crystal  space group  functional  result
C4Ca3Rh  C2/m, no. 12  r2SCAN  density of states at the Fermi level 0.20 per eV per atom
Al2InSc  P4/mmm, no. 123  r2SCAN  plasma frequency 5.78 eV; root-mean-square Fermi velocity 8.62 ×10⁵ m/s; ρ0 × λ 14.0 ×10⁻¹⁶ Ω m²; minimum plasma energy ħω_p 5.58 eV; maximum plasma frequency 6.18 eV; ρ × λ (best axis) 12.0 ×10⁻¹⁶ Ω m²